DFT results

crystal	symmetry	functional	result
rock salt NV	Fm3̄m	PBE+U	unit-cell volume 75.68 Å³; number of formula units Z 4
BLiO₆Si₂	P1	r2SCAN meta-GGA	unit-cell volume (Z = 2) 211.8 Å³
CsF₂	I4/mmm	DFT (PBEsol)	unit-cell volume (Z = 2) 122.7 Å³
MnZrO3	R-3	r2SCAN meta-GGA	unit-cell volume (hexagonal axes) 367.4 Å³; number of atoms in the cell 30